- CGe3Si2 in No. 156: PET-OMat-S (machine-learned potential) unit cell volume 111.5 Å³, number of formula units Z 1
- RuP in Pnma: HSE06 volume of the conventional unit cell (8 atoms) 105.8 Å³, volume per atom 13.22 Å³
- AlInN4Sc2 in No. 10: PET-MAD-S 1.6 (machine-learned potential) unit cell volume 87.11 Å³, number of formula units Z 1, volume per atom 10.89 Å³
- ordered CuBr0.2Cl0.8 in No. 82: PBE unit cell volume 412.0 Å³, number of atoms in the cell 20
- Ag2CdSiTe4 in No. 7: HSE06 unit cell volume 508.3 Å³, number of atoms in the cell 16
- Al9LaY2 in No. 166: LDA conventional cell volume (hexagonal axes, 36 atoms) 691.8 Å³
- KCl (muriate of potash): PBE volume of the conventional unit cell 259.7 Å³, number of formula units Z 4
- Mg3Sn in P63/mmc: LDA unit-cell volume 170.5 Å³, number of atoms in the cell 8
- CsGdSe4 in No. 125: r2SCAN+rVV10 unit cell volume (Z = 2) 354.5 Å³, volume per atom 29.54 Å³
- Cd3Pt3Sn2 in No. 6: PET-OMat-S (machine-learned potential) cell volume 161.9 Å³, number of formula units Z 1, volume per atom 20.23 Å³
- Ga3In3N8Sc2 in No. 156: PBEsol unit cell volume (16 atoms) 217.5 Å³, volume per atom 13.59 Å³
- H6IrK2Na in No. 225: r2SCAN cell volume V (40 atoms) 515.9 Å³